* Mg2PdGa2 (C2/m): r²SCAN absorption of a small sphere in water (400 to 700 nm) 17 μm²/μm³, absorption of a small sphere in water (700 to 1350 nm) 3.4 μm²/μm³
* BaTe₅ (Cmmm, No. 65): r2SCAN+rVV10 absorption of a small sphere in water (400 to 700 nm) 16 μm²/μm³, absorption of a small sphere in water (700 to 1350 nm) 4.2 μm²/μm³
* HfPd₇Ge₂ (I4/mmm, No. 139): r²SCAN absorption of a small sphere in water (400 to 700 nm) 12 μm²/μm³, absorption of a small sphere in water (700 to 1350 nm) 4.3 μm²/μm³
* AcCuO3 (Pm-3m): r²SCAN absorption of a small sphere in water (400 to 700 nm) 41 μm²/μm³, absorption of a small sphere in water (700 to 1350 nm) 7.4 μm²/μm³
* AcAgHg (P6̄m2, No. 187): r²SCAN absorption of a small sphere in water (400 to 700 nm) 30 μm²/μm³, absorption of a small sphere in water (700 to 1350 nm) 4.3 μm²/μm³
* HfIrPdIn (F-43m): r²SCAN absorption of a small sphere in water (400 to 700 nm) 15 μm²/μm³, absorption of a small sphere in water (700 to 1350 nm) 9.3 μm²/μm³
* SrF (Fddd): r²SCAN absorption of a small sphere in water (400 to 700 nm) 43 μm²/μm³, absorption of a small sphere in water (700 to 1350 nm) 21 μm²/μm³
* Ti₂PTe (R3m, No. 160): r²SCAN absorption of a small sphere in water (400 to 700 nm) 14 μm²/μm³, absorption of a small sphere in water (700 to 1350 nm) 7.5 μm²/μm³
* Hf₂Ni₄ZnIn (P3̄m1, No. 164): r²SCAN absorption of a small sphere in water (400 to 700 nm) 16 μm²/μm³, absorption of a small sphere in water (700 to 1350 nm) 6.8 μm²/μm³
* Ta₂Ru₃Pt₂ (C2/m, No. 12): r²SCAN absorption of a small sphere in water (400 to 700 nm) 9.2 μm²/μm³, absorption of a small sphere in water (700 to 1350 nm) 3.4 μm²/μm³
* Zr₂NbAl (P4/mmm, No. 123): r²SCAN absorption of a small sphere in water (400 to 700 nm) 12 μm²/μm³, absorption of a small sphere in water (700 to 1350 nm) 5.4 μm²/μm³
* Sc₂HfGa₉ (P4/mmm, No. 123): r²SCAN absorption of a small sphere in water (400 to 700 nm) 10 μm²/μm³, absorption of a small sphere in water (700 to 1350 nm) 4.4 μm²/μm³
* SrNiZrS₃ (Cmcm, No. 63): r²SCAN absorption of a small sphere in water (400 to 700 nm) 15 μm²/μm³, absorption of a small sphere in water (700 to 1350 nm) 2.8 μm²/μm³
* YZr2Si2 (P4/mbm): r²SCAN absorption of a small sphere in water (400 to 700 nm) 14 μm²/μm³, absorption of a small sphere in water (700 to 1350 nm) 6.1 μm²/μm³
* Mg₃Zn₇Ga₂ (R3̄m, No. 166): r²SCAN absorption of a small sphere in water (400 to 700 nm) 6.3 μm²/μm³, absorption of a small sphere in water (700 to 1350 nm) 1.7 μm²/μm³
* ZrTi₂Pd₄P₄ (Pm, No. 6): r²SCAN absorption of a small sphere in water (400 to 700 nm) 13 μm²/μm³, absorption of a small sphere in water (700 to 1350 nm) 3.8 μm²/μm³
* Y₂Ru₅SnB₂ (P4/mbm, No. 127): r²SCAN absorption of a small sphere in water (400 to 700 nm) 13 μm²/μm³, absorption of a small sphere in water (700 to 1350 nm) 7.3 μm²/μm³
* NiPdPtGa (F-43m): r²SCAN absorption of a small sphere in water (400 to 700 nm) 17 μm²/μm³, absorption of a small sphere in water (700 to 1350 nm) 6.0 μm²/μm³
* TaS₂ (R3̄m, No. 166): r2SCAN+rVV10 absorption of a small sphere in water (400 to 700 nm) 26 μm²/μm³, absorption of a small sphere in water (700 to 1350 nm) 7.4 μm²/μm³
* Y₂MgZn₄Ga₃ (P4̄m2, No. 115): r²SCAN absorption of a small sphere in water (400 to 700 nm) 13 μm²/μm³, absorption of a small sphere in water (700 to 1350 nm) 5.8 μm²/μm³
* Hf₄IrBi₂ (I4/mcm, No. 140): r²SCAN absorption of a small sphere in water (400 to 700 nm) 13 μm²/μm³, absorption of a small sphere in water (700 to 1350 nm) 4.8 μm²/μm³
* Hf4InSnB2 (P-6m2): r²SCAN absorption of a small sphere in water (400 to 700 nm) 16 μm²/μm³, absorption of a small sphere in water (700 to 1350 nm) 5.9 μm²/μm³
* MgTiNiZn (F-43m): r²SCAN absorption of a small sphere in water (400 to 700 nm) 15 μm²/μm³, absorption of a small sphere in water (700 to 1350 nm) 6.1 μm²/μm³
* Sr₂Zn₃Ge (Pmm2, No. 25): r²SCAN absorption of a small sphere in water (400 to 700 nm) 25 μm²/μm³, absorption of a small sphere in water (700 to 1350 nm) 9.0 μm²/μm³
* Y₃TiPd₁₂ (P4/mmm, No. 123): r²SCAN absorption of a small sphere in water (400 to 700 nm) 9.0 μm²/μm³, absorption of a small sphere in water (700 to 1350 nm) 3.5 μm²/μm³
* Sr2MgRh4P3 (P-4m2): r²SCAN absorption of a small sphere in water (400 to 700 nm) 20 μm²/μm³, absorption of a small sphere in water (700 to 1350 nm) 5.8 μm²/μm³
* ZrPt₂Cu (P4/mmm, No. 123): r²SCAN absorption of a small sphere in water (400 to 700 nm) 10 μm²/μm³, absorption of a small sphere in water (700 to 1350 nm) 5.3 μm²/μm³
* Ru₂Rh₃Pt₄ (C2/m, No. 12): r²SCAN absorption of a small sphere in water (400 to 700 nm) 7.1 μm²/μm³, absorption of a small sphere in water (700 to 1350 nm) 1.5 μm²/μm³
* Hf₂TaAl (P4/mmm, No. 123): r²SCAN absorption of a small sphere in water (400 to 700 nm) 12 μm²/μm³, absorption of a small sphere in water (700 to 1350 nm) 5.8 μm²/μm³
* La₂Au₂Ga₃ (C2/m, No. 12): r²SCAN absorption of a small sphere in water (400 to 700 nm) 17 μm²/μm³, absorption of a small sphere in water (700 to 1350 nm) 5.0 μm²/μm³
* Y₂AuZn₇ (P4̄m2, No. 115): r²SCAN absorption of a small sphere in water (400 to 700 nm) 28 μm²/μm³, absorption of a small sphere in water (700 to 1350 nm) 3.1 μm²/μm³
* BaPd2GeAs (I4/mmm): r²SCAN absorption of a small sphere in water (400 to 700 nm) 26 μm²/μm³, absorption of a small sphere in water (700 to 1350 nm) 8.1 μm²/μm³